DFT results

Formula, Space group, Case, Theory, Remark, Result, measured
Zr3WN6, Cmc21, -, r2SCAN, -, static dielectric constant 25, -
Cu2CdGeTe2Se2(100), C2, "top layer a half layer of Cu, then TeSe, from the bulk band edges", r2SCAN+rVV10, -, surface EA 4.5 eV, -
t-ZrO2, -, -, r2SCAN, -, 4d orbital population per Zr atom (occupied states) 1.7; normalized first moment of the occupied Zr 4d projected density of states about the VBM -3.09 eV; 2p orbital population per O atom (occupied states) 4.9; normalized first moment of the occupied O 2p projected density of states about the VBM -2.10 eV, -
Co2Pt3, I4/mmm, -, r2SCAN, -, largest atom-resolved magnetic moment 2.24 Bohr magnetons; magnetisation μ_0M 0.89 T; abs((N_↑ − N_↓)/(N_↑ + N_↓)) at E_F 53 %; energy by which FM order is favored over the best competing order 15 meV per magnetic atom, -
β-Ga2O3/β-In0.5Ga1.5O3 on β-In0.25Ga1.75O3(−201), -, -, a dielectric-dependent hybrid with spin–orbit coupling, this method failed a lab check: barrier for holes, valence band offset (β-Ga2O3 relative to β-In0.5Ga1.5O3) -0.218 eV, -
MnAl2I2Br6, C2/m, -, r2SCAN+U+rVV10 shifted to the HSE06 gap, -, n_∞ 1.86; high-frequency relative permittivity 3.45; refractive index at 589 nm 1.90; long-wavelength birefringence 0.109; Δn at 589 nm 0.126; reciprocal dispersive power 29, -
ScZr2Ni9, P4/mmm, -, r2SCAN, -, "abs. cross section per particle volume (small sphere in water, 400–700 nm) 8.2 μm²/μm³; abs. cross section per particle volume (small sphere in water, 700–1350 nm) 1.5 μm²/μm³", -
Ba3Nb gate on amorphous ZrO2, -, -, r2SCAN with HSE06 band edges, a learned potential made the glass; doubtful, hole injection barrier 4.416 eV, -
SrSeO4, P21/c, -, r2SCAN, -, hull distance 0.0 meV per atom; cohesive energy (E_coh) 4.47 eV atom⁻¹; ρ_calc 4.38 g/cc, density 4.23 g/cm³ (monoclinic)
YSc3Ni2, Pmc21, -, r2SCAN, -, spectral width of the hyperbolic regime 0.00 eV; mean imaginary dielectric constant ε₂ due to interband transitions at wavelengths of 800 to 2500 nm 32, -
ErNi4Au, F-43m, -, r2SCAN, -, T_C (4f magnetic moments excluded) 114 K; magnetic ordering temperature in the mean-field approximation with 4f moments omitted 210 K; Weiss constant θ without 4f-electron moments 210 K; spin-wave bandwidth 512 meV, -
GaP(100) on t-ZrO2(100), -, -, r2SCAN+rVV10 with HSE06 band edges, -, valence band offset (GaP relative to ZrO2) 3.46 eV; conduction band offset (GaP relative to ZrO2) -0.02 eV, -